Computed values

[r²SCAN] RuBe2Ga in Fm-3m: net moment = 0.00 μB/formula unit
[GGA-PBEsol] orthorhombic Ca3LaNi2Co2N4 in Cmm2 (remark: the magnetic order is undecided): total magnetic moment = 0.00 μB per formula unit
[optB88-vdW] hexagonal TiNbN2 in P-6m2 (remark: another spin order may be lower): total spin moment = 0.66 μB/formula unit
[r²SCAN] monoclinic Pr15YI16O80 in C2 (remark: 4f moments left out): total magnetic moment = 0.00 μB per formula unit
[r²SCAN] monoclinic GdCu8Mg3AlSi3Te4Se12 in Pm (remark: the magnetic order is undecided): magnetic moment = 7.00 μB/formula unit
[r²SCAN] tetragonal Mn2Ge in I4/mmm: magnetic moment = 6.95 μB per formula unit
[r²SCAN+rVV10] monoclinic CuZrCl6 in C2: net moment = 0.00 μB/formula unit
[r²SCAN+rVV10] Rb2C6H in R-3m: net magnetic moment = 0.00 μB per formula unit
[r²SCAN] monoclinic Zr2CrMn2Fe in C2/m (remark: doubtful; another spin order may be lower): magnetic moment = 3.94 μB per formula unit
[WC] α′-FeCo: net magnetic moment = 4.44 μB per formula unit
[r²SCAN+rVV10] monoclinic AgGe2P3 in Cc: total magnetic moment per formula unit = 0.00 μB
[r²SCAN+rVV10] monoclinic Li4Ca3Si2N6 in C2/c: net magnetic moment = 0.00 μB per formula unit
[r²SCAN] monoclinic SiAs2S5 in P2_1/c: net magnetic moment = 0.00 μB per formula unit
[r²SCAN] orthorhombic Eu2Si in Pnma: total magnetic moment per formula unit = 14.00 μB
[HSE] Ba2(O2)F2 in C2/m: total spin moment = 0.00 μB per formula unit
[GGA-PBE] tetragonal KClO4 in I4_1/a: net magnetic moment = 0.00 μB/formula unit
[r²SCAN+rVV10] tetragonal NaHg2GaPo4 in I-42m: total spin moment = 0.00 μB per formula unit
[r²SCAN] 1T-LiTiS2 in P-3m1 (remark: the magnetic order is undecided): magnetic moment per formula unit = 0.89 μB
[rSCAN] L12 TiCo3 in Pm-3m (remark: doubtful): net magnetic moment = 2.75 μB per formula unit
[r²SCAN] SrSc3As3 in C2/m (remark: the magnetic order is undecided): total magnetic moment per formula unit = 0.3 μB
[r²SCAN] orthorhombic Ir3O5 in Pmma (remark: the magnetic order is undecided): total magnetic moment per formula unit = 0.10 μB
[mTASK] cubic TiCo in Pm-3m: total spin moment per formula unit = 0.85 μB
[r²SCAN+U] rhombohedral Mn2FeRuO6 in R3: total spin moment = 2.0 μB per formula unit
[r²SCAN] triclinic Ca4Sc7HfZr4AsS23 in P1: net magnetic moment = 0.00 μB/formula unit